{"formula": "gamma-MoC", "sg": "P-6m2", "case": "at 15 GPa", "xc": "r2SCAN", "V/N [Å³/atom]": 9.9}